Computed values

We ran at 2090 nm, r2SCAN carried to HSE06's gap by Miller's rule on MgZnS2 in Pna21 (wavelength: 2090) and found that its largest effective NLO coefficient among phase-matching directions at 2090 nm is 0.27 pm/V, its nonlinear optical figure of merit d²/n³ for phase matching at 2090 nm is 0.01 pm²/V², its powder d_eff (λ = 2090 nm) is 1.70 pm/V and its max. d_SHG (all polarizations parallel, λ = 2090 nm) is 3.10 pm/V.